compound & space group & system & method & remark & result \\
\hline
Mg$_3$BN$_3$ & No. 123 & - & r2SCAN+SOC & The undoped crystal's own electrons and holes change the coefficient by 10 μV/K or more up to 10¹⁸ per cm³ at 600 K and up to 10¹⁹ at 900 K, and the second set's often at heavier doping and lower temperature too. Those values, of which some even have their sign reversed, hang on the gap, and on giving electrons and holes the same relaxation time. r2SCAN usually makes a gap too narrow. HSE06 gives these bands a gap of 1.26 eV & intrinsic conductivity per unit relaxation time (σ/τ) at T = 600 K 0.021 ×10¹⁸ per Ω m s; intrinsic conductivity per unit relaxation time (σ/τ) at T = 900 K 0.29 ×10¹⁸ per Ω m s \\
Ag$_2$Zn$_2$ThSiO$_4$(AsO$_4$)$_2$ & No. 142 & - & r2SCAN & - & formation energy -1.9 eV/atom \\
AuS & C2/m & - & r2SCAN+SOC & The undoped crystal's own electrons and holes change the coefficient by 10 μV/K or more up to 10¹⁸ per cm³ at 600 K and up to 10¹⁹ at 900 K, and the second set's often at heavier doping and lower temperature too. Those values, of which some even have their sign reversed, hang on the gap, and on giving electrons and holes the same relaxation time. r2SCAN usually makes a gap too narrow. HSE06 gives these bands a gap of 1.00 eV & σ$_3$/τ (undoped, 300 K) 2e-05 ×10¹⁸ per Ω m s; σ$_3$/τ (undoped, 600 K) 0.017 ×10¹⁸ per Ω m s; σ$_3$/τ (undoped, 900 K) 0.20 ×10¹⁸ per Ω m s \\
Pb2LaCu3O7 & Pmmm & (103) surface & r2SCAN & - & vacuum work function 4.9 eV \\